With VASP (PBE) and PyCCE, we obtain for NV⁻ in diamond with cap Ge at (+2, −2, −2)% strain, 0.57% ¹³C an A_iso(¹³C, C1) of 92.9 MHz, a number of nuclear quantum memories per colour centre of 0.175, an effective transverse relaxation time T2* of 3.97 µs and a Hahn-echo coherence time T2 of 1.66 ms.